| Crystal | Symmetry | System | measured | Theory | Remark | Result |
|---|---|---|---|---|---|---|
| BaI4O12Pd | P1, no. 1 | - | - | vdW-DF2 | - | formation enthalpy -0.81 eV/atom |
| F4O4Pd2RaSr3 | P4mm, no. 99 | - | - | DFT (r2SCAN) | - | V/N 15.8 Å^3/atom |
| a-In13.9Sn13.5Zn12.3O60.2 | - | - | - | DFT (r2SCAN) | a learned potential made the glass | low-frequency dielectric constant 15.200 |
| KV2Br6 | C2/m | - | - | r²SCAN+U+rVV10 | - | bulk modulus 20 GPa |
| FeMn2O12P3 | C2/c, no. 15 | - | - | r²SCAN+U | - | √⟨u²⟩ per Cartesian component for Mn at 298 K 0.071 Å; √⟨u²⟩ per Cartesian component for Fe at 298 K 0.092 Å; √⟨u²⟩ per Cartesian component for P at 298 K 0.070 Å; √⟨u²⟩ per Cartesian component for O at 298 K 0.106 Å |
| orthorhombic Sb2Se3 | Pnma | - | band gap = 1.2 eV (orthorhombic, 0 K, approximate) | hybrid DFT (HSE06) | - | calculated band gap Eg 0.76 eV |
| C13H10BrN3O | P-1, no. 2 | - | - | r²SCAN+rVV10 | - | V/N 10.1 Å^3/atom |
| AgCuTe3Zr | C2/m, no. 12 | - | - | r²SCAN+rVV10 | - | ΔE_hull 0.0 meV per atom; atomization energy per atom 4.05 eV/atom; crystallographic density Dx 6.73 g/cc; SOC-corrected formation energy -0.581 eV/atom |
| CrO4V | P2/c, no. 13 | - | - | r²SCAN+U | - | electron occupation of the 3d subshell per chromium atom 4.0; occupied Cr 3d band center relative to the valence band maximum -2.42 eV; electron occupation of the 3d subshell per vanadium atom 2.8; occupied V 3d band center relative to the valence band maximum -4.32 eV; electron occupation of the 2p subshell per oxygen atom 4.9; occupied O 2p band center relative to the valence band maximum -3.55 eV |
| CrO10TiV2 | P-4m2, no. 115 | - | - | r²SCAN+rVV10 | - | distance between the nearest vanadium and oxygen atoms 1.59 Å; distance between the nearest chromium and oxygen atoms 1.64 Å; distance between the nearest titanium and oxygen atoms 1.82 Å |
| Ba(C2H2O4)(C2O4)·2H2O | C2/c | - | - | r²SCAN+rVV10 | - | elastic tensor component C44 12.3 GPa; elastic tensor component C55 21.8 GPa; elastic tensor component C66 23.0 GPa; elastic tensor component C15 9.2 GPa; elastic tensor component C25 0.7 GPa; elastic tensor component C35 -3.0 GPa |
| 2H-MoS2 | P63/mmc | N on S's site next to a vacancy of Mo | - | DFT (r2SCAN) | N_S–v_Mo(-1) can rearrange into a lower defect; N_S–v_Mo can rearrange into a lower defect | (0/−1) level relative to the valence band maximum -0.02 eV |